BeSeO₃·H₂O (P2₁2₁2₁, No. 19), absolute temperature 300 K; DFT (r2SCAN); median v_g of heat-carrying phonons 2.5 km s⁻¹
In₂V₂O₇ (Cm, No. 8); r²SCAN+U; volume 13.3 Å³/atom
MgMn₆P₄ (P6̄m2, No. 187); DFT (r2SCAN); formation energy from the elements -0.57 eV per atom
Ba₃Al₂Te₆ (C2/c, No. 15); r²SCAN+rVV10; Pugh's ratio B/G 1.97; longitudinal sound velocity 2.93 km s⁻¹; shear sound velocity 1.61 km s⁻¹; v_m 1.80 km s⁻¹; T_D 161 K; κ_min 0.31 W m⁻¹ K⁻¹